Formula	Space group	Method	Result
ReTc$_{5}$Sn$_{2}$As$_{12}$	Fmm2	r2SCAN+rVV10	lowest optical vibration at Γ 82 cm⁻¹; highest vibration at Γ, with the longitudinal shift 322 cm⁻¹
HfNF	Pmmn	r2SCAN+rVV10	lowest optical vibration at Γ 76 cm⁻¹; highest vibration at Γ, with the longitudinal shift 781 cm⁻¹; least principal static permittivity 6.87
AgSb$_{2}$Se$_{3}$Cl	P2$_{1}$/m	r2SCAN+rVV10	lowest optical vibration at Γ 11 cm⁻¹; highest vibration at Γ, with the longitudinal shift 221 cm⁻¹
Mg3BiN	Pm-3m	r2SCAN+rVV10	lowest optical vibration at Γ 146 cm⁻¹; highest vibration at Γ, with the longitudinal shift 502 cm⁻¹; mean frequency of the polar vibrations 190 cm⁻¹
LaRh2B2C	I4/mmm	r²SCAN	lowest optical vibration at Γ 105 cm⁻¹; highest vibration at Γ, without the longitudinal shift 1204 cm⁻¹
Tc$_{3}$SnAs$_{6}$	Cmce	r2SCAN+rVV10	lowest optical vibration at Γ 78 cm⁻¹; highest vibration at Γ, with the longitudinal shift 328 cm⁻¹
NaAlSe$_{2}$	I-42d	r2SCAN+rVV10	lowest optical vibration at Γ 62 cm⁻¹; highest vibration at Γ, with the longitudinal shift 421 cm⁻¹; mean frequency of the polar vibrations 139 cm⁻¹
NaAuSe	Cmcm	r2SCAN+rVV10	lowest optical vibration at Γ 22 cm⁻¹; highest vibration at Γ, with the longitudinal shift 246 cm⁻¹
CsK$_{2}$Au$_{3}$Sb$_{2}$	R-3m	r2SCAN+rVV10	lowest optical vibration at Γ 36 cm⁻¹; highest vibration at Γ, with the longitudinal shift 197 cm⁻¹
NaAs4O6Br	C2/m	r2SCAN+rVV10	lowest optical vibration at Γ 29 cm⁻¹; highest vibration at Γ, with the longitudinal shift 807 cm⁻¹; least principal static permittivity 9.58
ThNI	P4/nmm	r2SCAN+rVV10	lowest optical vibration at Γ 63 cm⁻¹; highest vibration at Γ, with the longitudinal shift 619 cm⁻¹; least principal static permittivity 6.91
Ca5MgP4	P21/m	r2SCAN+rVV10	lowest optical vibration at Γ 70 cm⁻¹; highest vibration at Γ, with the longitudinal shift 396 cm⁻¹
SrAl$_{2}$Te$_{4}$	I422	r2SCAN+rVV10	lowest optical vibration at Γ 40 cm⁻¹; highest vibration at Γ, with the longitudinal shift 354 cm⁻¹; mean frequency of the polar vibrations 85 cm⁻¹
SrPd$_{2}$Al$_{2}$	I4/mmm	r²SCAN	lowest optical vibration at Γ 70 cm⁻¹; highest vibration at Γ, without the longitudinal shift 288 cm⁻¹
Tl$_{3}$SbS$_{3}$	R3m	r2SCAN+rVV10	lowest optical vibration at Γ 21 cm⁻¹; highest vibration at Γ, with the longitudinal shift 316 cm⁻¹; mean frequency of the polar vibrations 71 cm⁻¹
LaBi$_{3}$S$_{6}$	P2$_{1}$/m	r2SCAN+rVV10	lowest optical vibration at Γ 28 cm⁻¹; highest vibration at Γ, with the longitudinal shift 305 cm⁻¹; mean frequency of the polar vibrations 73 cm⁻¹
Hg$_{3}$Te$_{2}$Br$_{2}$	I2$_{1}$3	r2SCAN+rVV10	lowest optical vibration at Γ 14 cm⁻¹; highest vibration at Γ, with the longitudinal shift 183 cm⁻¹; mean frequency of the polar vibrations 31 cm⁻¹
Tl2TeS2	Cmc21	r2SCAN+rVV10	lowest optical vibration at Γ 17 cm⁻¹; highest vibration at Γ, with the longitudinal shift 332 cm⁻¹
KBa$_{2}$Au$_{3}$	P-3m1	r²SCAN	lowest optical vibration at Γ 40 cm⁻¹; highest vibration at Γ, without the longitudinal shift 124 cm⁻¹
Cs$_{2}$Bi$_{2}$ZnS$_{5}$	Pnma	r2SCAN+rVV10	lowest optical vibration at Γ 20 cm⁻¹; highest vibration at Γ, with the longitudinal shift 300 cm⁻¹; mean frequency of the polar vibrations 69 cm⁻¹
KCuTe$_{2}$	P4/nmm	r2SCAN+rVV10	lowest optical vibration at Γ 24 cm⁻¹; highest vibration at Γ, without the longitudinal shift 161 cm⁻¹
spinel Y$_{2}$CdSe$_{4}$	-	r2SCAN+rVV10	lowest optical vibration at Γ 47 cm⁻¹; top vibration frequency 246 cm⁻¹
CsMgSb	P63/mmc	r2SCAN+rVV10	lowest optical vibration at Γ 42 cm⁻¹; highest vibration at Γ, with the longitudinal shift 294 cm⁻¹
CsAgTe	P4/nmm	r2SCAN+rVV10	lowest optical vibration at Γ 19 cm⁻¹; highest vibration at Γ, with the longitudinal shift 119 cm⁻¹